Computed values

[PBEsol+DMFT] Ca₂Ti₂As₂OCl₂ [#139]: electronic specific-heat coefficient γ = 14.724 mJ/(mol K²)
[r²SCAN+rVV10] TeS [#19]: vibrational contribution to the entropy at 50 K = 18.4 J/(mol K), vibrational contribution to the entropy at 100 K = 37.4 J/(mol K), vibrational contribution to the entropy at 200 K = 64.4 J/(mol K), vibrational contribution to the entropy at 298 K = 82.6 J/(mol K), vibrational contribution to the entropy at 600 K = 116.2 J/(mol K), vibrational contribution to the entropy at 1000 K = 141.4 J/(mol K)
[PBEsol+DMFT] full-Heusler ZrNi₂Sn: electronic specific-heat coefficient γ = 5.648 mJ/(mol K²) [measured: Sommerfeld coefficient = 8.36 mJ/(mol K²) (Heusler)]
[r2SCAN meta-GGA] FeSn with Ni on 4 of 12 Fe sites and Zn on 4 of 12 Sn sites (remark: it fails the test of stability): volumetric change from elements to compound = -2.53 %, heat of formation (ΔH_form) = -0.0088 eV/atom, energy relative to competing phases = 0.1021 eV/atom
[r²SCAN, harmonic, at constant volume] NbS [#187]: molar heat capacity at constant volume at 298 K (harmonic, r²SCAN) = 43.8 J/(mol K)
[PBEsol+DMFT] CrV₂WN₄ [#187], +3% strain along the [0001] axis, no transverse cell relaxation: electronic specific-heat coefficient γ = 19.040 mJ/(mol K²)
[r2SCAN meta-GGA] Sc₃Ag₂Au [#123]: ΔE_hull = 34 meV atom⁻¹, cohesive energy = 4.01 eV/atom, N(EF) = 0.64 per eV per atom, γ_bare = 9.12 mJ/(mol K²), crystallographic density Dx = 7.68 g cm⁻³, heat of formation with spin-orbit effects included = -0.484 eV/atom
[PET-OMAD-S (machine-learned potential)] NiAs-type MgSe [P63/mmc]: standard entropy at 298.15 K = 65.44 J/(mol K) [measured: MgSe (phase not stated): standard entropy = 62.8 J/(mol K) (298 K)]
[r2SCAN meta-GGA] MnCo₂Ga₃ [#123]: ΔE_hull = 51 meV atom⁻¹, cohesive energy = 3.71 eV/atom, N(EF) = 0.44 per eV per atom, γ_bare = 6.30 mJ/(mol K²), crystallographic density Dx = 8.52 g cm⁻³
[r2SCAN meta-GGA] ErMn₆Sn₆ [#191]: ΔE_hull = 1 meV atom⁻¹, N(EF) = 0.52 per eV per atom, γ_bare = 15.9 mJ/(mol K²), crystallographic density Dx = 8.06 g cm⁻³, total mag. moment w/o 4f contribution = 0.00 μB per formula unit, heat of formation with spin-orbit effects included = -0.182 eV/atom
[PBEsol+DMFT] NbAu4 [I4/mmm]: electronic specific-heat coefficient γ = 6.435 mJ/(mol K²)
[r2SCAN meta-GGA] MoAl5 [P6322]: lowest q = 0 optical phonon frequency ν_opt (minus sign if imaginary) = 153.8 cm⁻¹, αV/3 (300 K) = 9.456 ppm/°C, α⊥c(300 K) = 9.917 ppm/°C, c-axis coefficient of thermal expansion (CTE) at 300 K = 8.532 ppm/°C, thermodynamic Grüneisen parameter γth at 300 K = 1.581, heat capacity at 300 K under constant pressure = 132.72 J/(mol K)